crystal; space group; method; result
silver iodide (AgI); No. 225; DFT (PBE); "cell volume V 233.2 Å³; number of atoms in the cell 8"
La₂GeSi₂; No. 63; r2SCAN+rVV10; cell volume V (Z = 4) 472.6 Å³
ZnBi₂Te; No. 160; HSE06+D3(BJ); "cell volume V (hexagonal axes) 380.2 Å³; number of formula units Z 3; volume per atom 31.68 Å³"
BaAgSn₃; No. 107; r2SCAN+rVV10; cell volume V (10 atoms) 284.8 Å³